Computed values

Q: What does r²SCAN give for a La<sub>5</sub>Si<sub>3</sub>/Si (111) Schottky junction, with S segregated at the interface?
A: The interfacial energy is -0.87 J m⁻².

Q: What does r2SCAN+U give for CuMnO<sub>8</sub>P<sub>2</sub> (space group P2<sub>1</sub>/m)?
A: The average phonon frequency is 484 1/cm, the Debye temp. (from avg. phonon frequency) is 928 K, the largest frequency gap in the phonon band structure is 214 1/cm, the E<sub>ZPE</sub> is 89.9 meV atom⁻¹ and the specific heat c<sub>v</sub> at 298 K is 0.634 J/(g K).

Task: estimate the r²SCAN result for B<sub>4</sub>CeOs<sub>4</sub> (space group P4<sub>2</sub>/n) (T = 300 K).
Answer: lattice thermal conductivity (k<sub>L</sub>) 16 W/(m K), κ<sub>L</sub> (isotopically pure) 17 W/(m K), phonon thermal conductivity κ<sub>ph</sub> in grains of size 100 nm 8.7 W/(m K), phonon thermal diffusivity D<sub>ph</sub> 6.4 mm²/s, C<sub>V</sub> 2.55 MJ/(m³ K) and heat-capacity-weighted anharmonic linewidth-to-frequency ratio in percent 0.72

Task: estimate the r2SCAN with HSE06 band edges result for a film of largely disordered Hf<sub>3</sub>Pt on amorphous Al<sub>2</sub>O<sub>3</sub> (remark: a learned potential made the glass; doubtful).
Answer: hole Schottky barrier 4.842 eV

Task: estimate the r2SCAN with HSE06 band edges result for La on Ca's site in Ca2SiB2O7 (space group P-421m).
Answer: ZPL for capture of a valence-band hole (initial charge state -1) 5.87 eV, Franck–Condon shift for hole capture at charge -1 1.66 eV, mean phonon energy of the q → q + 1 hole-capture transition with q = -1 78 meV, Huang–Rhys factor (lower bound) for hole capture in the -1 charge state 21.4, classical hole capture barrier (q = -1) 2.66 eV and PL peak position for radiative hole capture by the -1 charge state 4.21 eV

Task: estimate the r2SCAN+SOC result for holes in C<sub>4</sub>H<sub>14</sub>F<sub>5</sub>InN<sub>2</sub> (space group Ibam) (remark: The holes are so heavy that they may hop rather than move in bands, which the calculation assumes).
Answer: thermoelectric power at 900 K and a carrier density of 1e+18 cm⁻³ 862 μV K⁻¹, thermoelectric power at 900 K and a carrier density of 1e+19 cm⁻³ 664 μV K⁻¹, thermoelectric power at 900 K and a carrier density of 1e+20 cm⁻³ 465 μV K⁻¹ and thermoelectric power at 900 K and a carrier density of 1e+21 cm⁻³ 266 μV K⁻¹

Q: What does r2SCAN+U give for RbMnCrF6 (space group P312)?
A: The NN Cr–F separation is 1.92 Å, the NN Mn–F separation is 2.13 Å and the NN Rb–F separation is 2.81 Å.

Q: What does r2SCAN+rVV10 give for Mg2CdSeS2 (space group Cmc21)?
A: The κ<sub>L</sub> along the highest-κ direction at 300 K (r2SCAN, BTE) is 7.46 W/(m K).